{"compound": "YZrZn2", "space_group": "Fm-3m", "method": "PBEsol+SOC", "electronic DOS in a window of about ±0.2 eV centered on the Fermi energy [states/eV per atom]": 1.099}
{"compound": "rutile niobium dioxide", "space_group": "P42/mnm", "system": "pressure: 2.5 GPa", "method": "OFR2", "electronic DOS in a window of about ±0.2 eV centered on the Fermi energy [states/eV per atom]": 0.481}